Computed values

With r2SCAN+rVV10, we obtain for LaMgInSe3 (space group Cmcm) (remark: elastically unstable) an elastic constant C44 of -2.0 GPa, an elastic constant C55 of 26.4 GPa and an elastic constant C66 of 16.5 GPa.

With r2SCAN, we obtain for RbPaV2O8 (space group P-3m1) a shortest V–O bond length of 1.61 Å, a shortest Pa–O bond length of 2.16 Å and a shortest Rb–O bond length of 3.11 Å.